Computed values

Formula, Symmetry, Method, Result
CuGaAlO3(OH), Pmn21, r2SCAN+D4, G-modulus 68 GPa; modulus of elasticity in tension 177 GPa
Ca4Tl3Sn, "P4/mmm, #123", r2SCAN, G-modulus 20 GPa; modulus of elasticity in tension 52 GPa
V4Mn3Co, Pmmm, r2SCAN, G-modulus 94.6 GPa; modulus of elasticity in tension 213 GPa; Poisson ratio (ν) 0.13; crystallographic density D_x 7.01 g/cc; incompressibility K 94.2 GPa; universal anisotropic index 0.08
Ca3Al3N5, "P-1, #2", r2SCAN+rVV10, G-modulus 66 GPa; modulus of elasticity in tension 168 GPa
Y5NiRh4, P4/mmm, r2SCAN, G-modulus 35.6 GPa; modulus of elasticity in tension 96.3 GPa; Poisson ratio (ν) 0.35; crystallographic density D_x 7.68 g/cc; incompressibility K 110 GPa; universal anisotropic index 0.03
ScHfCu2Al4, "Amm2, #38", r2SCAN, G-modulus 64.9 GPa; modulus of elasticity in tension 164 GPa; Poisson ratio (ν) 0.27; crystallographic density D_x 5.93 g/cc; incompressibility K 117 GPa; universal anisotropic index 0.82
Ba2InSbTe5, "Pnma, #62", r2SCAN+rVV10, G-modulus 17 GPa; modulus of elasticity in tension 43 GPa
BaCa2MgAg4, R-3m, r2SCAN, G-modulus 7.2 GPa; modulus of elasticity in tension 19.9 GPa; Poisson ratio (ν) 0.38; crystallographic density D_x 5.12 g/cc; incompressibility K 26.3 GPa; universal anisotropic index 2.7
Mg9Si5, P63/m, r2SCAN, G-modulus 42.6 GPa; modulus of elasticity in tension 104 GPa; Poisson ratio (ν) 0.22; crystallographic density D_x 2.20 g/cc; incompressibility K 62.2 GPa; universal anisotropic index 0.58
Hf3NiRhAuAl3, "P-6, #174", r2SCAN, G-modulus 81.8 GPa; modulus of elasticity in tension 209 GPa; Poisson ratio (ν) 0.28; crystallographic density D_x 10.7 g/cc; incompressibility K 159 GPa; universal anisotropic index 0.51
WMo2Tc3Al, "P4/mmm, #123", r2SCAN, G-modulus 129 GPa; modulus of elasticity in tension 334 GPa
FeCo3, "Fm-3m, #225", r2SCAN, G-modulus 104 GPa; modulus of elasticity in tension 267 GPa